First-principles data

SrNp(PO₄)₂ (space group Cmce, orthorhombic) by r2SCAN meta-GGA => dNN(P–O) 1.52 Å, dNN(Np–O) 2.21 Å, dNN(Sr–O) 2.61 Å
SrSe2F10 (space group C2/c), (100) surface, ending in F over F and Se by r2SCAN+rVV10 => surface energy σ 0.18 J m-2
MnPd₃Cu₂ (space group Cmmm, orthorhombic) by r2SCAN meta-GGA => E_f -0.30 eV atom⁻¹
ordered CsAcSe₀.₅S₁.₅ (space group Pm, monoclinic), uniaxial strain ∥ [100]: +1.6% by DFT (PBEsol) => frequency of the lowest Γ-point optical mode (negative values denote imaginary frequencies) 40.30 cm^-1, average ε∞ 4.745, directionally averaged long-wavelength refractive index 2.178
CdSiN₂ (space group Pna2₁, orthorhombic) by r2SCAN meta-GGA => mean Cd Bader volume 15.3 Å^3, mean Si Bader volume 3.2 Å^3, mean N Bader volume 14.4 Å^3
C₆H₅CuN₄O₂S (space group P2₁/c, monoclinic) by HSE06 hybrid DFT => calculated smallest direct band-gap energy Eg,dir 2.28 eV, calculated SOC-corrected band gap 2.12 eV
Sm₃Co₂Ge₄ (space group C2/m, monoclinic) by r2SCAN meta-GGA => stiffness matrix element C11 143 GPa, stiffness matrix element C12 79.8 GPa, stiffness matrix element C13 43.3 GPa, stiffness matrix element C22 179 GPa, stiffness matrix element C23 33.1 GPa, stiffness matrix element C33 194 GPa
Y₂CoIr₃ (space group R3̄m, rhombohedral) by r2SCAN meta-GGA => Y-site Vzz 0.19 ×10²¹ V/m², Co-site Vzz -5.19 ×10²¹ V/m², size of the Co NMR quadrupolar coupling CQ 52.7 MHz, highest Co NQR frequency 11.2 MHz
Sc₅HfZn₄ (space group P4/mmm, tetragonal) by r2SCAN meta-GGA => Hf-site Vzz 6.01 ×10²¹ V/m², asymmetry parameter η of the Hf EFG tensor 0.00, size of the Hf NMR quadrupolar coupling CQ 489 MHz, highest Hf NQR frequency 105 MHz
Ca2SCl2 (space group P-3m1) by r2SCAN meta-GGA => G 12 GPa, Young's modulus E 31 GPa
BaAcSbTe (space group R3m, rhombohedral) by r2SCAN+rVV10 => effective hole mass parallel to the ab plane 0.54 m0, mh* along c 0.71 m0
YCuAuGe₂ (space group I4̄m2, tetragonal) by r2SCAN meta-GGA => absorption cross section per particle volume (C_abs/V) for a small sphere immersed in water, 400 to 700 nm 15 μm²/μm³, absorption cross section per particle volume (C_abs/V) for a small sphere immersed in water, 700 to 1350 nm 5.5 μm²/μm³
tetragonal strontium nickel molybdate, neutral missing oxygen atom (v_O), Wyckoff position 8h (0.22, 0.29, 0), in the O-rich limit by r2SCAN+U => total moment difference (final − initial) 0.0 μB
C5H5CdIN6O (space group P21/c) by r2SCAN with spin–orbit coupling => spin-orbit-induced spin splitting in the valence band 0.00 meV, valence-band spin-splitting coefficient α 0.00 eV Å, conduction-band spin splitting 0.00 meV, spin-splitting coefficient αCB 0.00 eV Å
CaGeF₆ (space group R3̄, rhombohedral) by r2SCAN meta-GGA => κL along the highest-κ direction at room temperature (r2SCAN, BTE) 1.67 W/mK
Ag₂PbGeCl₆ (space group R3, rhombohedral) by HISS => frequency of the lowest Γ-point optical mode (negative values denote imaginary frequencies) 29.25 cm^-1
AlCr₂S₄ (space group Fd3̄m, cubic) by r2SCAN meta-GGA => interband imaginary permittivity ε″ at 3 eV 2.5, interband imaginary permittivity ε″ at 5 eV 8.3
MgNb₂O₄ (space group Pbcm, orthorhombic), (011) facet, terminated by 2 O, with MgNb beneath, from the bulk band edges by r2SCAN meta-GGA => surface ionization potential (IP) 4.51 eV
BaCo₂Si₂O₇ (space group C2/c, monoclinic) by r2SCAN+U => average second-order on-site IFC of Ba atoms 85 N/m, average second-order on-site IFC of Co atoms 194 N/m, average second-order on-site IFC of Si atoms 731 N/m, average second-order on-site IFC of O atoms 293 N/m
Ni(SO4)2 (space group R3) by r2SCAN+U shifted to the HSE06 gap => calculated onset energy in excess of the band gap Eg 0.18 eV, direct absorption onset at α = 10 μm⁻¹ 2.00 eV, direct absorption coefficient at 589 nm 14 per μm, ideal solar cell efficiency for a 0.5 μm thick absorber with direct absorption only 26.7 %
Co₃Ga₂Sn₂ (space group Immm, orthorhombic), double counting: fixed, bands: r2scan, kelvin: 600 by r2SCAN+DMFT at 600 K with a fixed double counting => DMFT magnetic-ion character of the band-edge states (lesser of the two edge values, 0 if there is no gap or a broad band defines it) 0.00 %
barium cobaltite (BaCoO₃) (space group Cmcm, orthorhombic) by r2SCAN+U => total magnetic moment per atom 0.00 μB per atom
Ba3SiO (space group I4/mcm), (110) surface by r2SCAN meta-GGA (remark: may be polar) => surface energy σ 0.64 J m-2
Na₄Y₃ScTe₈ (space group R3̄m, rhombohedral) by r2SCAN+rVV10 => Y-site Vzz 0.50 ×10²¹ V/m², asymmetry parameter η of the Y EFG tensor 0.58, Sc-site Vzz -0.32 ×10²¹ V/m², asymmetry parameter η of the Sc EFG tensor 0.00, size of the Sc NMR quadrupolar coupling CQ 1.70 MHz, highest Sc NQR frequency 0.364 MHz
Pr₂Te₄O₁₁ (space group C2/c, monoclinic) by r2SCAN meta-GGA => one-dimensional r.m.s. amplitude of vibration of praseodymium atoms at 298 K 0.082 Å, one-dimensional r.m.s. amplitude of vibration of tellurium atoms at 298 K 0.088 Å, one-dimensional r.m.s. amplitude of vibration of oxygen atoms at 298 K 0.109 Å
Cs2AgSbCl6 double perovskite (space group Fm-3m) by B3PW91 => calculated electronic band gap 2.59 eV
CsNa₂Cd₂F₇ (space group I4/mmm, tetragonal) by HSE06 hybrid DFT => calculated smallest direct band-gap energy Eg,dir 6.89 eV, calculated SOC-corrected band gap 5.50 eV
cadmium tetraphosphide (CdP₄) (space group P2₁/c, monoclinic), mobile electrons by HSE06 with spin–orbit coupling => (S²σ/τ)_max at room temperature subject to abs(S) ≥ 100 μV/K 7.6 ×10¹⁰ W/(m K² s)
Mg₃Au₄Al₇ (space group C2/m, monoclinic) by r2SCAN meta-GGA => real relative permittivity (n² − k²) at 633 nm -13, imaginary relative permittivity (2nk) at 633 nm 24
Ag₂BiF₆ (space group C2/m, monoclinic) by r2SCAN shifted to the HSE06 gap => refractive index extrapolated to infinite wavelength 2.39, optical permittivity ε_opt 5.71, real refractive index (589 nm) 1.48, long-wavelength refractive-index anisotropy 1.502, Δn at 589 nm 0.827, direct absorption onset at α = 1 μm⁻¹ 0.82 eV
barium titanium oxide (BaTiO₃) (space group C2/c, monoclinic), at a temperature of 300 K by r2SCAN meta-GGA => cubic-to-harmonic force ratio in percent at classical thermal displacements 15, % of heat-carrying phonon scattering from 4ph processes 19, wave-like tunneling share of κL in percent 31
HgGeSe (space group P3m1, trigonal), (112̄0) facet, 5.9 Å thick layer by DFT (PBEsol) => surface energy σ 0.25 J m-2